Mn3FeIr12 in P4/mmm, tetragonal by DFT-r2SCAN => formation energy -0.20 eV/atom
PNS2Cl6 in Immm, orthorhombic by r2SCAN+D3(BJ) => formation energy -0.41 eV/atom
HfZrInGa in P4mm, tetragonal by DFT-PBEsol => formation energy -0.43 eV/atom
Pd5AlSb in P4/mmm, tetragonal by DFT-r2SCAN => formation energy -0.58 eV/atom
rock-salt SrTe by rev-vdW-DF2 => formation energy -1.79 eV/atom
PbMgS2 in R-3m by DFT-r2SCAN => formation energy -1.10 eV/atom
Fe14Ni5Ge10 in Amm2 by DFT-r2SCAN => formation energy -0.04 eV/atom
TiCoCuIn in F-43m, cubic by DFT-r2SCAN => formation energy -0.18 eV/atom
Cr2Rh3Ir3 in Pm, monoclinic by DFT-r2SCAN => formation energy -0.17 eV/atom
NdRu4P12 in Im-3 by DFT-r2SCAN => formation energy -0.74 eV/atom
SrPdP in I41md, tetragonal by SG4 => formation energy -0.98 eV/atom
Ra2MnMoO6 in Fm-3m by r2SCAN+U => formation energy -2.58 eV/atom
Cu2ZrSe2S in C2/m, monoclinic by DFT-r2SCAN => formation energy -0.93 eV/atom
Y3MnFe8 in R3m, rhombohedral by DFT-r2SCAN => formation energy 0.07 eV/atom
CsCdInTe3 in C2/c, monoclinic by DFT-HSE06 => formation energy -0.79 eV/atom
SrBi2Nb2O9 in Cmc21, orthorhombic by vdW-DF3-opt2 => formation energy -2.49 eV/atom
Sr6SnS8 in Fm-3m by PET-MAD-S 1.6 (machine-learned potential) => formation energy -2.10 eV/atom
Ag2CuO2 in Immm, orthorhombic by DFT-r2SCAN => formation energy -0.36 eV/atom
CrFe5Zn2 in I4/mmm by DFT-r2SCAN (remark: doubtful: it relaxed to a cell whose proportions differ from the given one's by over 8%) => formation energy 0.08 eV/atom
NbWRuC3 in Cm by BEEF-vdW (remark: doubtful: it includes the strain energy of another functional's geometry) => formation energy -0.01 eV/atom
YSbSe4 in C2/m, monoclinic by r2SCAN+rVV10 => formation energy -1.04 eV/atom
Dy2Y2BICl4 in C2/m by r2SCAN+rVV10 => formation energy -1.86 eV/atom
Rb2Hg2IrO6 in P-1, triclinic by DFT-r2SCAN => formation energy -0.91 eV/atom
Cr1.5Mn0.5B in I4/mcm, tetragonal, random mixed crystal by DFT-r2SCAN => formation energy -0.22 eV/atom